r²SCAN predicts that 1T-CrTe2 has a volume of the conventional unit cell (Z = 1) of 80.37 Å³. r²SCAN predicts that Ba7AlBi2O2 (space group I4/mmm, no. 139) has a volume of the conventional unit cell (Z = 2) of 853.1 Å³. PET-OMat-S (machine-learned potential) predicts that Rh2Au4In7Sn (space group Pm) has a volume of the conventional unit cell (Z = 1) of 322.1 Å³ and a volume per atom of 23.01 Å³. rev-vdW-DF2 predicts that HfTi2Se6 (space group C2/m, no. 12) has a volume of the conventional unit cell (Z = 2) of 420.9 Å³. MEAM (force field) predicts that TiNiAl6 (space group C2, no. 5) has a volume of the conventional unit cell (48 atoms) of 730.6 Å³. r²SCAN predicts that Sc6O5 (space group C2/m, no. 12) has a volume of the conventional unit cell (22 atoms) of 266.0 Å³. r²SCAN predicts that Ca5VP4 (space group C2/m, no. 12) has a volume of the conventional unit cell of 3816 Å³ and a number of formula units Z of 16. r²SCAN gives NaMg2OsH5 (space group Cmc21) a volume of the conventional unit cell (36 atoms) of 483.1 Å³. r2SCAN+U predicts that Ti5V2O13 (space group P-1, no. 2) has a volume of the conventional unit cell (Z = 2) of 418.8 Å³ and a volume per atom of 10.47 Å³. r²SCAN predicts that delafossite PdRhO2 has a volume of the conventional unit cell (hexagonal axes, 12 atoms) of 144.4 Å³. GGA-PBE gives TiVC2 (space group R-3m, no. 166) a volume of the conventional unit cell (hexagonal axes, Z = 3) of 114.9 Å³ and a volume per atom of 9.577 Å³. HSE predicts that Zr2Ti2PdPt3Si4 (space group Fmm2) has a volume of the conventional unit cell of 848.9 Å³ and a number of atoms in the cell of 48. r²SCAN predicts that Ag3Zn6Ga2BO12 (space group I222, no. 23) has a volume of the conventional unit cell of 569.9 Å³ and a number of formula units Z of 2. r²SCAN gives K3Dy2TmO6 (space group C2/m, no. 12) a volume of the conventional unit cell (Z = 2) of 378.2 Å³ and a volume per atom of 15.76 Å³. r²SCAN gives Ga7AlN8 (space group R3m, no. 160) a volume of the conventional unit cell (hexagonal axes) of 540.3 Å³ and a number of atoms in the cell of 48. r2SCAN+rVV10 gives Pb4TeBr6 (space group Imm2, no. 44) a volume of the conventional unit cell (Z = 2) of 674.7 Å³ and a volume per atom of 30.67 Å³.